Calculated properties

* MoSbAs (Cmc21): PBEsol+DMFT electronic specific heat coefficient C_el/T 0.444 mJ/(mol K²)
* Ni5Al3 with 4/9 of the Al sublattice occupied by Ga: DFT (r2SCAN) relative volume change upon formation from the pure elements -12.94 %, heat of formation (ΔH_form) -0.4780 eV/atom, E_hull (compound itself excluded from the hull) -0.0078 eV/atom
* MgAuAs (P63mc): DFT (r2SCAN) hull distance 46 meV per atom, E_coh 3.11 eV per atom, N(E_F) 0.06 per eV per atom, bare linear specific-heat coefficient γ_b 0.39 mJ/(mol K²), volumetric mass density 7.35 g cm⁻³, DFT+SOC formation energy -0.446 eV per atom
* orthorhombic AuGe2SiP4 (No. 42): DFT (r2SCAN) hull distance 97 meV per atom, E_coh 3.71 eV per atom, N(E_F) 0.18 per eV per atom, bare linear specific-heat coefficient γ_b 3.36 mJ/(mol K²), volumetric mass density 5.10 g cm⁻³, DFT+SOC formation energy -0.042 eV per atom
* Ni2SbAsO6 (P-1): r2SCAN+U+rVV10, quasi-harmonic to first order, at constant pressure, with the electrons' part, if any C_P (r²SCAN+U, T = 300 K) 194 J/(mol K)
* cubic BaSn2 intermetallic (No. 227): DFT (r2SCAN) hull distance 132 meV per atom, E_coh 3.42 eV per atom, N(E_F) 0.53 per eV per atom, bare linear specific-heat coefficient γ_b 3.75 mJ/(mol K²), volumetric mass density 6.47 g cm⁻³, DFT+SOC formation energy -0.564 eV per atom
* MgAg6Zn5 (Immm): DFT (r2SCAN) hull distance 15 meV per atom, E_coh 2.26 eV per atom, N(E_F) 0.22 per eV per atom, bare linear specific-heat coefficient γ_b 6.2 mJ/(mol K²), volumetric mass density 8.72 g cm⁻³
* trigonal cobalt gallium germanide (Co2Ga2Ge) (No. 164): r2SCAN+DMFT at 600 K with a fixed double counting magnetic-ion character at the poorer band edge in DMFT, set to 0 if gapless or if a wide band determines the gap 0.00 %, electronic heat capacity coefficient by DMFT 9.10 mJ/(mol K²)
* monoclinic lanthanum scandium vanadium oxide (La2ScVO6) (No. 14): r2SCAN+U C_V at 50 K 31 J/(mol K), C_V at 100 K 85 J/(mol K), C_V at 200 K 164 J/(mol K), C_V at 298 K 201 J/(mol K), C_V at 600 K 235 J/(mol K), C_V at 1000 K 244 J/(mol K)
* MgPd2 (Pnma): DFT (r2SCAN) hull distance 0.0 meV per atom, E_coh 3.89 eV per atom, N(E_F) 0.20 per eV per atom, bare linear specific-heat coefficient γ_b 1.41 mJ/(mol K²), volumetric mass density 8.58 g cm⁻³
* orthorhombic AuTeO4 (No. 65): r2SCAN+rVV10 hull distance 189 meV per atom, E_coh 3.49 eV per atom, N(E_F) 0.37 per eV per atom, bare linear specific-heat coefficient γ_b 5.22 mJ/(mol K²), volumetric mass density 7.64 g cm⁻³, DFT+SOC formation energy -0.528 eV per atom
* hexagonal CaSO4 (calcium sulfate) (No. 180): a learned potential, harmonic, on a structure that the potential relaxed and DFT didn't first phononic band gap edge ratio from a machine-learned interatomic potential (upper/lower, 1 when there is no gap) 1.22, vibrational zero-point energy calculated with a machine learning force field 93.2 meV per atom, vibrational contribution to the entropy at T = 298 K (ML potential) 106.8 J/(mol K); vs observed: standard entropy 108.4 J/(mol K) (soluble β, 298.15 K)
* hexagonal V4SnC2P (No. 187): DFT (r2SCAN) hull distance 73 meV per atom, E_coh 5.66 eV per atom, N(E_F) 0.56 per eV per atom, bare linear specific-heat coefficient γ_b 10.48 mJ/(mol K²), volumetric mass density 6.41 g cm⁻³, DFT+SOC formation energy -0.595 eV per atom
* EuY4S5 (R-3m): DFT (r2SCAN) hull distance 0.0 meV per atom, E_coh 5.65 eV per atom, N(E_F) 0.40 per eV per atom, bare linear specific-heat coefficient γ_b 9.5 mJ/(mol K²), volumetric mass density 5.10 g cm⁻³
* monoclinic Ca3Ag4Zn4 intermetallic (No. 12): DFT (r2SCAN) hull distance 47 meV per atom, E_coh 2.38 eV per atom, N(E_F) 0.46 per eV per atom, bare linear specific-heat coefficient γ_b 11.9 mJ/(mol K²), volumetric mass density 5.68 g cm⁻³
* orthorhombic lanthanum iridium phosphide (LaIr5P2) (No. 71): DFT (r2SCAN) hull distance 0.0 meV per atom, E_coh 6.52 eV per atom, N(E_F) 0.40 per eV per atom, bare linear specific-heat coefficient γ_b 7.52 mJ/(mol K²), volumetric mass density 15.14 g cm⁻³, DFT+SOC formation energy -0.713 eV per atom
* orthorhombic YCu2 intermetallic (No. 74): r2SCAN with the coupling to phonons linear specific heat coefficient γ_el (r2SCAN, incl. any SOC correction) 6.59 mJ/(mol K²); vs observed: Sommerfeld coefficient 6.69 mJ/(mol K²) (polycrystal, heat capacity fit)
* monoclinic MnAsS (No. 14): DFT (r2SCAN) hull distance 231 meV per atom, E_coh 3.53 eV per atom, N(E_F) 0.32 per eV per atom, bare linear specific-heat coefficient γ_b 2.25 mJ/(mol K²), volumetric mass density 4.72 g cm⁻³
* orthorhombic LaPtAg intermetallic (No. 63): DFT (r2SCAN) hull distance 42 meV per atom, E_coh 4.97 eV per atom, N(E_F) 0.51 per eV per atom, bare linear specific-heat coefficient γ_b 3.60 mJ/(mol K²), volumetric mass density 10.44 g cm⁻³, DFT+SOC formation energy -0.780 eV per atom
* Y2Cr2C3 (C2/m), (010) surface, 5.0 Å film: PBEsol+DMFT electronic specific heat coefficient C_el/T 10.990 mJ/(mol K²)
* orthorhombic titanium germanide (TiGe) (No. 62): PBEsol+DMFT electronic specific heat coefficient C_el/T 1.204 mJ/(mol K²)
* tetragonal Ti4NbMn5 intermetallic (No. 123): DFT (r2SCAN) E_coh 4.23 eV per atom, N(E_F) 0.75 per eV per atom, bare linear specific-heat coefficient γ_b 17.6 mJ/(mol K²), volumetric mass density 6.66 g cm⁻³
* Ba2Ag6AuZn (C2/m): DFT (r2SCAN) hull distance 92 meV per atom, E_coh 2.82 eV per atom, N(E_F) 0.46 per eV per atom, bare linear specific-heat coefficient γ_b 10.8 mJ/(mol K²), volumetric mass density 7.77 g cm⁻³, DFT+SOC formation energy -0.200 eV per atom
* orthorhombic hafnium nickel phosphide (Hf3NiP2) (No. 62): DFT (r2SCAN) hull distance 43 meV per atom, E_coh 6.21 eV per atom, N(E_F) 0.44 per eV per atom, bare linear specific-heat coefficient γ_b 6.18 mJ/(mol K²), volumetric mass density 11.24 g cm⁻³, DFT+SOC formation energy -1.129 eV per atom